Computed values

triclinic ordered CsSbTe0.5S1.5 (P-1), substitutional tin impurity at the antimony site
functional: r²SCAN+rVV10, against HSE06's band edges
trap depth of the deepest defect level, relative to the nearest band edge: 0.95 eV
E_A − E_V: 0.95 eV

orthorhombic perovskite BaTiO3, copper in an interstitial position
functional: r²SCAN, against HSE06's band edges
trap depth of the deepest defect level, relative to the nearest band edge: 1.38 eV

Cd4TeS3 (R3m), interstitial H
functional: r²SCAN+rVV10, against HSE06's band edges
trap depth of the deepest defect level, relative to the nearest band edge: 0.05 eV
donor CTL below the CB minimum: 0.05 eV
E_A − E_V: 0.62 eV
H⁺ interstitial formation energy at the valence band edge: 1.35 eV

trigonal BaSr2O3 (P-3m1), substitutional sodium impurity at the strontium site
functional: r²SCAN, against HSE06's band edges
trap depth of the deepest defect level, relative to the nearest band edge: 0.82 eV
E_A − E_V: 0.82 eV

rhombohedral BAs (R-3m), hydrogen in an interstitial position
functional: a hydrogen-like model (on r²SCAN+rVV10's band mass)
remark: a hydrogen-like estimate
trap depth of the deepest defect level, relative to the nearest band edge: 0.03 eV
donor CTL below the CB minimum: 0.03 eV

tetragonal BeSnP2 (I-42d), substitutional lithium impurity at the beryllium site
functional: r²SCAN, against HSE06's band edges
trap depth of the deepest defect level, relative to the nearest band edge: 0.07 eV
depth of the impurity acceptor level above the top of the valence band: 0.07 eV

tetragonal B2CS (I-42d), substitutional beryllium impurity at the boron site
functional: a hydrogen-like model (on r²SCAN's band mass)
remark: a hydrogen-like estimate
trap depth of the deepest defect level, relative to the nearest band edge: 0.07 eV
depth of the impurity acceptor level above the top of the valence band: 0.07 eV

Sc3IrO6 (R-3), Li on Sc's site
functional: r²SCAN, against HSE06's band edges
trap depth of the deepest defect level, relative to the nearest band edge: 1.26 eV

magnesite (MgCO3), hydrogen in an interstitial position
functional: r²SCAN+rVV10, against HSE06's band edges
trap depth of the deepest defect level, relative to the nearest band edge: 3.27 eV
donor CTL below the CB minimum: 3.27 eV
E_A − E_V: 3.91 eV
H⁺ interstitial formation energy at the valence band edge: -1.41 eV

triclinic ordered Sb2Se2.25S0.75 (P-1), hydrogen in an interstitial position
functional: r²SCAN+rVV10, against HSE06's band edges
trap depth of the deepest defect level, relative to the nearest band edge: 0.43 eV
donor CTL below the CB minimum: 0.43 eV
E_A − E_V: 1.06 eV
H⁺ interstitial formation energy at the valence band edge: 0.11 eV

tetragonal Cu2MgSnTe4 (I-42m), hydrogen in an interstitial position
functional: r²SCAN+rVV10, against HSE06's band edges
trap depth of the deepest defect level, relative to the nearest band edge: 0.38 eV
donor CTL below the CB minimum: 0.38 eV
E_A − E_V: 0.55 eV
H⁺ interstitial formation energy at the valence band edge: 1.28 eV

orthorhombic BaO3 (Aea2), substitutional cesium impurity at the barium site
functional: r²SCAN, against HSE06's band edges
trap depth of the deepest defect level, relative to the nearest band edge: 1.48 eV
depth of the impurity acceptor level above the top of the valence band: 1.48 eV